Computed values

Compound; Space group; Functional; Remark; Result
orthorhombic Au1 Ba1 La1 Se2 Te1; No. 63; r2SCAN + spin-orbit coupling; -; "σa/τ (undoped, 900 K) 0.0030 ×10¹⁸ per Ω m s; relaxation-time-normalized electrical conductivity of the undoped crystal parallel to the b axis at 900 K 0.00045 ×10¹⁸ per Ω m s; undoped electrical conductivity over relaxation time along the c axis at 900 K 0.0012 ×10¹⁸ per Ω m s"
orthorhombic Al1 C3 Y3; No. 51; HSE06 + spin-orbit coupling; -; "300 K conductivity-to-relaxation-time ratio (undoped) 250 ×10¹⁸ per Ω m s; 600 K conductivity-to-relaxation-time ratio (undoped) 250 ×10¹⁸ per Ω m s; 900 K conductivity-to-relaxation-time ratio (undoped) 250 ×10¹⁸ per Ω m s"
rhombohedral K1 Sm1 Te2; No. 166; r2SCAN + spin-orbit coupling; -; "σa/τ (undoped, 600 K) 5.4e-05 ×10¹⁸ per Ω m s; σa/τ (undoped, 900 K) 0.0053 ×10¹⁸ per Ω m s; undoped electrical conductivity over relaxation time along the c axis at 600 K 1.6e-05 ×10¹⁸ per Ω m s; undoped electrical conductivity over relaxation time along the c axis at 900 K 0.0016 ×10¹⁸ per Ω m s"
tetragonal Se4 Te1 Zn5; No. 119; r2SCAN + spin-orbit coupling; -; "σa/τ (undoped, 900 K) 0.00089 ×10¹⁸ per Ω m s; undoped electrical conductivity over relaxation time along the c axis at 900 K 0.00074 ×10¹⁸ per Ω m s"
monoclinic P5 Pr1; No. 11; r2SCAN + spin-orbit coupling; The undoped crystal's own electrons and holes change the coefficient by 10 μV/K or more up to 10¹⁸ per cm³ at 300 K, up to 10²⁰ at 600 K and up to 10²⁰ at 900 K, and the second set's often at heavier doping and lower temperature too. Those values, of which some even have their sign reversed, hang on the gap, and on giving electrons and holes the same relaxation time. r2SCAN usually makes a gap too narrow. In the DFT code and without spin-orbit coupling, HSE06 gives these bands a gap of 0.53 eV; "electrical conductivity per relaxation time σ/τ of the undoped material in its most conductive direction at 300 K 0.12 ×10¹⁸ per Ω m s; electrical conductivity per relaxation time σ/τ of the undoped material in its most conductive direction at 600 K 1.3 ×10¹⁸ per Ω m s; electrical conductivity per relaxation time σ/τ of the undoped material in its most conductive direction at 900 K 3.7 ×10¹⁸ per Ω m s; undoped electrical conductivity over relaxation time along the second principal axis at 300 K 0.075 ×10¹⁸ per Ω m s; undoped electrical conductivity over relaxation time along the second principal axis at 600 K 0.77 ×10¹⁸ per Ω m s; undoped electrical conductivity over relaxation time along the second principal axis at 900 K 2.1 ×10¹⁸ per Ω m s"
rock-salt CaTe; -; r2SCAN + spin-orbit coupling; -; 900 K conductivity-to-relaxation-time ratio (undoped) 0.00033 ×10¹⁸ per Ω m s
orthorhombic As3 In4 P1; No. 25; HSE06 + spin-orbit coupling; -; "σa/τ (undoped, 600 K) 0.0095 ×10¹⁸ per Ω m s; σa/τ (undoped, 900 K) 0.12 ×10¹⁸ per Ω m s; undoped electrical conductivity over relaxation time along the c axis at 600 K 0.0091 ×10¹⁸ per Ω m s; undoped electrical conductivity over relaxation time along the c axis at 900 K 0.11 ×10¹⁸ per Ω m s"
rhombohedral Bi2 Ge3 Se6; No. 160; HSE06 + spin-orbit coupling; -; "σa/τ (undoped, 300 K) 39 ×10¹⁸ per Ω m s; σa/τ (undoped, 600 K) 40 ×10¹⁸ per Ω m s; σa/τ (undoped, 900 K) 42 ×10¹⁸ per Ω m s"
monoclinic Hg1 Mg1 Se2; No. 8; r2SCAN + spin-orbit coupling; The undoped crystal's own electrons and holes change the coefficient by 10 μV/K or more up to 10¹⁸ per cm³ at 900 K, and the second set's often at heavier doping and lower temperature too. Those values hang on the gap, and on giving electrons and holes the same relaxation time. r2SCAN usually makes a gap too narrow. HSE06 gives these bands a gap of 1.43 eV; "600 K conductivity-to-relaxation-time ratio (undoped) 0.00024 ×10¹⁸ per Ω m s; 900 K conductivity-to-relaxation-time ratio (undoped) 0.012 ×10¹⁸ per Ω m s"
monoclinic La5 N6 Y1; No. 12; r2SCAN + spin-orbit coupling; The undoped crystal's own electrons and holes change the coefficient by 10 μV/K or more up to 10¹⁸ per cm³ at 300 K, up to 10²⁰ at 600 K and up to 10²⁰ at 900 K, and the second set's often at heavier doping and lower temperature too. Those values, of which some even have their sign reversed, hang on the gap, and on giving electrons and holes the same relaxation time. r2SCAN usually makes a gap too narrow. HSE06 gives these bands a gap of 0.74 eV; "electrical conductivity per relaxation time σ/τ of the undoped material in its most conductive direction at 300 K 0.034 ×10¹⁸ per Ω m s; electrical conductivity per relaxation time σ/τ of the undoped material in its most conductive direction at 600 K 1.1 ×10¹⁸ per Ω m s; electrical conductivity per relaxation time σ/τ of the undoped material in its most conductive direction at 900 K 4.8 ×10¹⁸ per Ω m s; undoped electrical conductivity over relaxation time along the second principal axis at 300 K 0.029 ×10¹⁸ per Ω m s; undoped electrical conductivity over relaxation time along the second principal axis at 600 K 0.97 ×10¹⁸ per Ω m s; undoped electrical conductivity over relaxation time along the second principal axis at 900 K 4.2 ×10¹⁸ per Ω m s"
cubic ScH3; -; r2SCAN + spin-orbit coupling; The undoped crystal's own electrons and holes change the coefficient by 10 μV/K or more up to 10²¹ per cm³ at 300 K, up to 10²¹ at 600 K and up to 10²¹ at 900 K, and the second set's often at heavier doping and lower temperature too. Those values, of which some even have their sign reversed, hang on the overlap, and on giving electrons and holes the same relaxation time. r2SCAN can close a real gap. HSE06 gives these bands no gap; "300 K conductivity-to-relaxation-time ratio (undoped) 140 ×10¹⁸ per Ω m s; 600 K conductivity-to-relaxation-time ratio (undoped) 140 ×10¹⁸ per Ω m s; 900 K conductivity-to-relaxation-time ratio (undoped) 160 ×10¹⁸ per Ω m s"
hexagonal Ca1 In2; No. 194; r2SCAN + spin-orbit coupling; The undoped crystal's own electrons and holes change the coefficient by 10 μV/K or more up to 10²⁰ per cm³ at 300 K, up to 10²¹ at 600 K and up to 10²¹ at 900 K, and the second set's often at heavier doping and lower temperature too. Those values, of which some even have their sign reversed, hang on the overlap, and on giving electrons and holes the same relaxation time. r2SCAN can close a real gap. HSE06 gives these bands no gap; "σa/τ (undoped, 300 K) 100 ×10¹⁸ per Ω m s; σa/τ (undoped, 600 K) 100 ×10¹⁸ per Ω m s; σa/τ (undoped, 900 K) 110 ×10¹⁸ per Ω m s; undoped electrical conductivity over relaxation time along the c axis at 300 K 44 ×10¹⁸ per Ω m s; undoped electrical conductivity over relaxation time along the c axis at 600 K 46 ×10¹⁸ per Ω m s; undoped electrical conductivity over relaxation time along the c axis at 900 K 50 ×10¹⁸ per Ω m s"